Computed values

r²SCAN+U+rVV10 gives pyrochroite Mn(OH)2 [P-3m1] a unit cell volume (Z = 1) of 43.75 Å³.
r²SCAN predicts that Al7Ir2Mg3 [#15] has a volume of the conventional unit cell (48 atoms) of 859.2 Å³.
r²SCAN predicts that AlWO4 [#65] has a unit cell volume (12 atoms) of 118.8 Å³.
r²SCAN gives Co2Al3 [I4/mmm] a cell volume of 121.9 Å³ and a number of formula units Z of 2.
PET-MAD-S 1.6 (machine-learned potential) predicts that Ti2CO2 [I-4m2] has a cell volume V of 126.6 Å³ and a number of formula units Z of 2.
r²SCAN predicts that SrPdH3 [Pm-3m] has a unit cell volume of 55.90 Å³ and a number of atoms in the cell of 5.
r²SCAN gives RhNa2P [#129] a volume of the unit cell of 186.6 Å³ and a number of formula units Z of 2.
PBEsol gives Mg2SeS [#26] a unit cell volume of 194.1 Å³ and a number of atoms in the cell of 8.
r²SCAN+rVV10 predicts that Tm3PmNa4Te8 [#166] has a cell volume (hexagonal axes) of 1479 Å³ and a number of formula units Z of 3.
HSE06+D3 gives C4H12F4O2S2Sn2 [#2] a unit cell volume (26 atoms) of 313.7 Å³.
rev-vdW-DF2 gives MoTaS4 [#38] a unit cell volume of 223.3 Å³ and a number of formula units Z of 2.
rSCAN predicts that B1 lead selenide has a conventional cell volume (8 atoms) of 235.4 Å³ and a volume per atom of 29.42 Å³.
PBEsol predicts that Co3Cu5 [P4/mmm] has a unit cell volume (Z = 1) of 88.00 Å³.
PET-OMAD-S (machine-learned potential) predicts that cristobalite-type germanium dioxide [#92] has a conventional cell volume (12 atoms) of 178.0 Å³.
LDA predicts that Sn3C [#166] has a unit cell volume (hexagonal axes, 24 atoms) of 525.1 Å³.
LDA predicts that MgCa [#221] has a unit cell volume (2 atoms) of 59.62 Å³.